Computed values

| compound | symmetry | functional | result |
|---|---|---|---|
| zirconium sulfide (ZrS) | #129 | AM05+SOC | cell volume (Z = 2) 69.08 Å³; volume per atom 17.27 Å³ |
| niobium silicide (NbSi) | #198 | optPBE-vdW | cell volume 130.6 Å³; number of atoms in the cell 8; volume per atom 16.33 Å³ |
| strontium magnesium tin selenide (SrMgSnSe4) | #43 | optB86b-vdW | cell volume 6420 Å³; number of formula units Z 32 |
| Sc6AlB8O3 | #164 | r²SCAN | cell volume (Z = 1) 181.1 Å³; volume per atom 10.06 Å³ |
| ScHfRhPd intermetallic | #216 | r²SCAN | cell volume (16 atoms) 279.4 Å³ |
| W2RuNi | Pmm2 | SevenNet-l3i5 (machine-learned potential) | cell volume 57.52 Å³; number of formula units Z 1 |
| D024 TiPd3 | #194 | AM05 | cell volume (Z = 4) 230.6 Å³ |
| Co3Pt2 intermetallic | #164 | GGA-PBEsol | cell volume (10 atoms) 126.7 Å³; volume per atom 12.67 Å³ |